Calculated properties

Formula & Symmetry & Case & Functional & Remark & Result \\
\hline
MgZnSe$_2$ & #26 & antisite zinc on the selenium sublattice, site 2b at 0.5 0.34 0.87 & r2SCAN+rVV10 with HSE06 band edges & further charges may be stable & FWHM at 300 K of the luminescence from electron capture by a centre of charge +2 0.46 eV \\
MgO$_2$ & #205 & electrons & HSE06+SOC & - & maximum power factor divided by relaxation time at 300 K 56 ×10¹⁰ W/(m K² s); maximum power factor divided by relaxation time at 600 K 76 ×10¹⁰ W/(m K² s); maximum power factor divided by relaxation time at 900 K 84 ×10¹⁰ W/(m K² s) \\
ZnCd$_3$Sb$_8$ & #1 & - & PET-OMat-S (machine-learned potential) & - & arithmetic mean of the Voigt and Reuss shear moduli 14.74 GPa; Young's modulus E in the Hill approximation 38.27 GPa; maximum zone-centre vibrational frequency of the computational cell 173.6 cm^-1; energy of mixing ΔE$_{mix}$ (reference states: ZnSb$_2$ and CdSb$_2$, both in space group Pna21) 3.573 meV atom⁻¹; ν$_{VRH}$ 0.299; isotropic aggregate V$_P$ 3.122 km/s \\
HfCoIr & #74 & - & r2SCAN & - & Curie point temperature 476 K; mean-field estimate of the ordering temperature 683 K; Θ$_{CW}$ 683 K; bandwidth of the spin-wave dispersion 362 meV \\
inverse perovskite Sr$_3$GeO & #62 & +2.4% uniaxial strain along [010] & evGW0@r2SCAN & doubtful: the k-mesh, or the interpolation on it, may be too coarse & calculated bandgap energy 0.73 eV \\
Pm-3m LaMg(110) on F-43m BP(110) & - & - & r2SCAN+rVV10 & this method failed a lab check: work of separation & W$_{sep}$ 2.41 J m-2 \\
Ag2Mo2O7 & P-1 & - & r2SCAN & - & ΔE(VB1–VB2) 0.03 eV \\
SrFeAlO4 & I-4 & - & r2SCAN+U & - & elastic stiffness C11 141 GPa; elastic stiffness C12 56.4 GPa; elastic stiffness C13 45.9 GPa; elastic stiffness C33 43.8 GPa; elastic stiffness C44 26.9 GPa; elastic stiffness C66 24.8 GPa \\